| Crystal | Space group | Method | Remark | Enthalpy of formation [eV atom⁻¹] | expt. |
|---|---|---|---|---|---|
| monoclinic C₄H₆ClN₃Zn | P2₁/c | r2SCAN+rVV10 | - | -0.29 | - |
| monoclinic Ga₂HgPbI₈ | C2/m | r2SCAN+rVV10 | - | -0.49 | - |
| tetragonal Bi₂Ni₂ScCe | P4̄m2 | DFT (PBEsol) | - | -0.59 | - |
| rhombohedral Ga₄InPAs₄ | R3m | DFT (r2SCAN) | - | -0.42 | - |
| trigonal PbSr₂S₃ | P3̄m1 | DFT (r2SCAN) | - | -1.88 | - |
| orthorhombic NiFeB₂ | Amm2 | DFT (r2SCAN) | - | -0.26 | - |
| spinel TiGe₂N₄ | - | DFT (r2SCAN) | - | -0.45 | - |
| tetragonal GaNiZr₄ | I422 | DFT (r2SCAN) | - | -0.39 | - |
| monoclinic C₂H₉N₂O₅PTi | P2₁/c | r2SCAN+U+rVV10 | - | -1.19 | - |
| Ba2CaZn | P4/mmm | DFT (r2SCAN) | - | -0.09 | - |
| HfZrAuZn | P4mm | DFT (LDA) | doubtful: it includes the strain energy of another functional's geometry | -0.36 | - |
| orthorhombic SnHfO₄ | Pca2₁ | r2SCAN+rVV10 | - | -2.84 | - |
| monoclinic Hf₂Lu₂O₇ | C2/m | DFT (r2SCAN) | - | -3.72 | - |
| orthorhombic Cs₆Fr₂Te₃Se | Fmm2 | LDA+SOC | doubtful: it includes the strain energy of another functional's geometry | -1.03 | - |
| monoclinic Pd₄Fe₂SeS₃ | Cm | hybrid DFT (HSE06) | doubtful: it includes the strain energy of another functional's geometry | -0.10 | - |
| wurtzite MgTe | - | RPBE | - | -0.90 | formation enthalpy = -208 kJ/mol (wurtzite (B4), 298 K) |